Crystal & Space group & Method & Result \\
\hline
AgNaRbSb & P2$_{1}$/m, no. 11 & r2SCAN+rVV10 & Sb 5p PDOS per atom integrated over occupied states 4.5; Sb 5p-band center vs. VBM (occupied states) -1.26 eV \\
Sn$_{8}$In$_{2}$Ba & C2/m, no. 12 & r2SCAN & Sn 5s PDOS per atom integrated over occupied states 1.6; occupied Sn 5s band centre relative to E$_{F}$ -6.96 eV; Sn 5p PDOS per atom integrated over occupied states 2.6; occupied Sn 5p band centre relative to E$_{F}$ -3.11 eV \\
GaZnHf & P-6m2, no. 187 & r2SCAN & Hf 5d PDOS per atom integrated over occupied states 3.4; occupied Hf 5d band centre relative to E$_{F}$ -2.43 eV; Zn 3d PDOS per atom integrated over occupied states 9.9; occupied Zn 3d band centre relative to E$_{F}$ -7.86 eV; Ga 4s PDOS per atom integrated over occupied states 1.2; occupied Ga 4s band centre relative to E$_{F}$ -7.55 eV \\
NiCoY$_{2}$Ge$_{4}$ & Amm2, no. 38 & r2SCAN & Ge 4s PDOS per atom integrated over occupied states 1.4; occupied Ge 4s band centre relative to E$_{F}$ -9.24 eV; Ge 4p PDOS per atom integrated over occupied states 2.9; occupied Ge 4p band centre relative to E$_{F}$ -3.58 eV \\
Ba2LuReO6 & Fm-3m & r2SCAN & Ba 5p PDOS per atom integrated over occupied states 5.9; occupied Ba 5p band centre relative to E$_{F}$ -13.05 eV; Lu 5d PDOS per atom integrated over occupied states 1.3; occupied Lu 5d band centre relative to E$_{F}$ -4.78 eV; Lu 4f PDOS per atom integrated over occupied states 14; occupied Lu 4f band centre relative to E$_{F}$ -3.83 eV \\
ScB$_{2}$C & Pbam, no. 55 & r2SCAN & Sc 3d PDOS per atom integrated over occupied states 1.7; occupied Sc 3d band centre relative to E$_{F}$ -3.49 eV; B 2p PDOS per atom integrated over occupied states 2.5; occupied B 2p band centre relative to E$_{F}$ -5.47 eV; C 2p PDOS per atom integrated over occupied states 3.4; occupied C 2p band centre relative to E$_{F}$ -5.44 eV \\
Ti9Zn2Ga & P4/mmm & r2SCAN & Ti 3d PDOS per atom integrated over occupied states 3.0; occupied Ti 3d band centre relative to E$_{F}$ -1.19 eV; Zn 3d PDOS per atom integrated over occupied states 9.9; occupied Zn 3d band centre relative to E$_{F}$ -6.99 eV; Ga 4s PDOS per atom integrated over occupied states 1.2; occupied Ga 4s band centre relative to E$_{F}$ -7.00 eV \\
CeTl$_{2}$P$_{2}$S$_{7}$ & P2$_{1}$/c, no. 14 & r2SCAN+rVV10 & Tl 6s PDOS per atom integrated over occupied states 2.0; Tl 6s-band center vs. VBM (occupied states) -4.88 eV; Tl 6p PDOS per atom integrated over occupied states 0.8; Ce 5d PDOS per atom integrated over occupied states 1.7; Ce 4f PDOS per atom integrated over occupied states 1.2; Ce 4f-band center vs. VBM (occupied states) -0.24 eV \\
MoTiNiO$_{6}$ & P4$_{2}$nm, no. 102 & r2SCAN+U & Ni 3d PDOS per atom integrated over occupied states 8.2; Ni 3d-band center vs. VBM (occupied states) -2.58 eV; Ti 3d PDOS per atom integrated over occupied states 1.8; Ti 3d-band center vs. VBM (occupied states) -3.61 eV; Mo 4d PDOS per atom integrated over occupied states 3.2; Mo 4d-band center vs. VBM (occupied states) -4.72 eV \\
VEuNaO$_{4}$ & Cmcm, no. 63 & r2SCAN & Eu 5d PDOS per atom integrated over occupied states 0.9; occupied Eu 5d band centre relative to E$_{F}$ -5.91 eV; Eu 4f PDOS per atom integrated over occupied states 6.8; occupied Eu 4f band centre relative to E$_{F}$ -0.21 eV; V 3d PDOS per atom integrated over occupied states 3.0; occupied V 3d band centre relative to E$_{F}$ -6.32 eV \\
Y2H2BrCl3 & P3m1 & r2SCAN+rVV10 & Y 4d PDOS per atom integrated over occupied states 1.8; H 1s PDOS per atom integrated over occupied states 1.2; H 1s-band center vs. VBM (occupied states) -2.04 eV; Br 4p PDOS per atom integrated over occupied states 5.3; Br 4p-band center vs. VBM (occupied states) -1.70 eV; Cl 3p PDOS per atom integrated over occupied states 5.4 \\
IrIn$_{6}$O$_{12}$ & R-3, no. 148 & r2SCAN & In 5s PDOS per atom integrated over occupied states 0.5; In 5s-band center vs. VBM (occupied states) -5.13 eV; In 5p PDOS per atom integrated over occupied states 0.7; In 5p-band center vs. VBM (occupied states) -3.41 eV; Ir 5d PDOS per atom integrated over occupied states 6.0; Ir 5d-band center vs. VBM (occupied states) -4.71 eV \\
ThKP$_{3}$O$_{10}$ & P2$_{1}$2$_{1}$2$_{1}$, no. 19 & r2SCAN & K 3p PDOS per atom integrated over occupied states 6.0; K 3p-band center vs. VBM (occupied states) -11.30 eV; Th 6d PDOS per atom integrated over occupied states 1.3; Th 6d-band center vs. VBM (occupied states) -4.06 eV; Th 5f PDOS per atom integrated over occupied states 0.6; Th 5f-band center vs. VBM (occupied states) -2.51 eV \\
InRuSc$_{2}$ & P4/mmm, no. 123 & r2SCAN & In 5p PDOS per atom integrated over occupied states 2.5; occupied In 5p band centre relative to E$_{F}$ -2.52 eV \\
LuNaK$_{2}$P$_{2}$ & Ibam, no. 72 & r2SCAN+rVV10 & K 3p PDOS per atom integrated over occupied states 6.0; K 3p-band center vs. VBM (occupied states) -14.51 eV; Lu 5d PDOS per atom integrated over occupied states 2.1; Lu 4f PDOS per atom integrated over occupied states 14; Lu 4f-band center vs. VBM (occupied states) -3.99 eV; P 3p PDOS per atom integrated over occupied states 4.4 \\
CaBiMnO5 & P21/c & r2SCAN+U & O 2p PDOS per atom integrated over occupied states 5.0; O 2p-band center vs. VBM (occupied states) -3.14 eV \\
Zr$_{6}$CBi & R-3, no. 148 & r2SCAN & Zr 4d PDOS per atom integrated over occupied states 3.0; occupied Zr 4d band centre relative to E$_{F}$ -1.72 eV; C 2p PDOS per atom integrated over occupied states 3.3; occupied C 2p band centre relative to E$_{F}$ -3.57 eV; Bi 6s PDOS per atom integrated over occupied states 1.6; occupied Bi 6s band centre relative to E$_{F}$ -11.79 eV \\
Al$_{2}$Pd$_{4}$HfLa & P-6m2, no. 187 & r2SCAN & La 5d PDOS per atom integrated over occupied states 2.0; occupied La 5d band centre relative to E$_{F}$ -2.37 eV; La 4f PDOS per atom integrated over occupied states 0.2; occupied La 4f band centre relative to E$_{F}$ -2.28 eV; Hf 5d PDOS per atom integrated over occupied states 2.8; occupied Hf 5d band centre relative to E$_{F}$ -2.84 eV \\
NpFeK$_{2}$O$_{6}$ & Fm-3m, no. 225 & r2SCAN+U & K 3p PDOS per atom integrated over occupied states 6.0; K 3p-band center vs. VBM (occupied states) -11.48 eV; Fe 3d PDOS per atom integrated over occupied states 5.6; Fe 3d-band center vs. VBM (occupied states) -5.90 eV; Np 6d PDOS per atom integrated over occupied states 1.8; Np 6d-band center vs. VBM (occupied states) -3.39 eV \\
ScRbCs$_{2}$F$_{6}$ & Fm-3m, no. 225 & r2SCAN & Cs 5p PDOS per atom integrated over occupied states 5.9; Cs 5p-band center vs. VBM (occupied states) -4.62 eV; Rb 4p PDOS per atom integrated over occupied states 6.0; Rb 4p-band center vs. VBM (occupied states) -6.48 eV; Sc 3d PDOS per atom integrated over occupied states 1.1; Sc 3d-band center vs. VBM (occupied states) -1.34 eV \\
kozyrevskite (Cu$_{4}$O$_{9}$As$_{2}$) & - & r2SCAN+U & O 2p PDOS per atom integrated over occupied states 5.1; O 2p-band center vs. VBM (occupied states) -3.08 eV \\
Sr2ScIr4Sn3 & P-4m2 & r2SCAN & Sc 3d PDOS per atom integrated over occupied states 1.8; occupied Sc 3d band centre relative to E$_{F}$ -2.42 eV; Ir 5d PDOS per atom integrated over occupied states 8.3; occupied Ir 5d band centre relative to E$_{F}$ -2.46 eV; Sn 5s PDOS per atom integrated over occupied states 1.5; occupied Sn 5s band centre relative to E$_{F}$ -8.12 eV \\
BiSn$_{6}$Ni & C2/m, no. 12 & r2SCAN & Ni 3d PDOS per atom integrated over occupied states 8.9; occupied Ni 3d band centre relative to E$_{F}$ -2.33 eV; Sn 5s PDOS per atom integrated over occupied states 1.6; occupied Sn 5s band centre relative to E$_{F}$ -7.00 eV; Sn 5p PDOS per atom integrated over occupied states 2.4; occupied Sn 5p band centre relative to E$_{F}$ -2.91 eV \\
PKU-5 (Al4B6O15) & - & r2SCAN & Al 3p PDOS per atom integrated over occupied states 0.7; Al 3p-band center vs. VBM (occupied states) -4.50 eV; B 2p PDOS per atom integrated over occupied states 1.1; B 2p-band center vs. VBM (occupied states) -4.83 eV; O 2p PDOS per atom integrated over occupied states 5.0; O 2p-band center vs. VBM (occupied states) -3.12 eV \\
PaGaTlCl$_{6}$ & P-31c, no. 163 & r2SCAN+rVV10 & Tl 6s PDOS per atom integrated over occupied states 2.0; Tl 6s-band center vs. VBM (occupied states) -5.04 eV; Tl 6p PDOS per atom integrated over occupied states 0.7; Ga 4s PDOS per atom integrated over occupied states 2.0; Ga 4s-band center vs. VBM (occupied states) -3.96 eV; Ga 4p PDOS per atom integrated over occupied states 0.8 \\
Ga$_{4}$Zn$_{3}$CuY$_{2}$ & P-4m2, no. 115 & r2SCAN & Y 4d PDOS per atom integrated over occupied states 2.3; occupied Y 4d band centre relative to E$_{F}$ -2.31 eV; Cu 3d PDOS per atom integrated over occupied states 9.7; occupied Cu 3d band centre relative to E$_{F}$ -3.23 eV; Zn 3d PDOS per atom integrated over occupied states 9.9; occupied Zn 3d band centre relative to E$_{F}$ -7.77 eV \\
Zn$_{2}$Pd$_{2}$Hf & C2/c, no. 15 & r2SCAN & Hf 5d PDOS per atom integrated over occupied states 3.3; occupied Hf 5d band centre relative to E$_{F}$ -2.96 eV; Pd 4d PDOS per atom integrated over occupied states 9.3; occupied Pd 4d band centre relative to E$_{F}$ -3.82 eV; Zn 3d PDOS per atom integrated over occupied states 9.9; occupied Zn 3d band centre relative to E$_{F}$ -7.74 eV \\
La2Y2Mg & C2/m & r2SCAN & La 5d PDOS per atom integrated over occupied states 2.6; occupied La 5d band centre relative to E$_{F}$ -0.99 eV; La 4f PDOS per atom integrated over occupied states 0.1; occupied La 4f band centre relative to E$_{F}$ -0.50 eV; Y 4d PDOS per atom integrated over occupied states 2.0; occupied Y 4d band centre relative to E$_{F}$ -0.85 eV \\
IrPt$_{2}$S$_{6}$ & C2/m, no. 12 & r2SCAN+rVV10 & Pt 5d PDOS per atom integrated over occupied states 8.2; occupied Pt 5d band centre relative to E$_{F}$ -4.10 eV; Ir 5d PDOS per atom integrated over occupied states 7.4; occupied Ir 5d band centre relative to E$_{F}$ -2.76 eV; S 3p PDOS per atom integrated over occupied states 4.4; occupied S 3p band centre relative to E$_{F}$ -3.49 eV \\
RhPdSe$_{3}$ & R-3, no. 148 & r2SCAN & Pd 4d PDOS per atom integrated over occupied states 8.9; occupied Pd 4d band centre relative to E$_{F}$ -3.60 eV; Rh 4d PDOS per atom integrated over occupied states 8.0; occupied Rh 4d band centre relative to E$_{F}$ -2.86 eV; Se 4p PDOS per atom integrated over occupied states 4.3; occupied Se 4p band centre relative to E$_{F}$ -3.76 eV \\
NiY$_{4}$Ge$_{8}$ & Pmm2, no. 25 & r2SCAN & Y 4d PDOS per atom integrated over occupied states 2.2; occupied Y 4d band centre relative to E$_{F}$ -2.54 eV; Ni 3d PDOS per atom integrated over occupied states 8.9; occupied Ni 3d band centre relative to E$_{F}$ -2.45 eV; Ge 4s PDOS per atom integrated over occupied states 1.4; occupied Ge 4s band centre relative to E$_{F}$ -8.44 eV \\
CuRh2F11 & Iba2 & r2SCAN+U+rVV10 & Cu 3d PDOS per atom integrated over occupied states 9.1; Cu 3d-band center vs. VBM (occupied states) -3.74 eV; Rh 4d PDOS per atom integrated over occupied states 6.5; Rh 4d-band center vs. VBM (occupied states) -3.90 eV; F 2p PDOS per atom integrated over occupied states 5.5; F 2p-band center vs. VBM (occupied states) -3.69 eV \\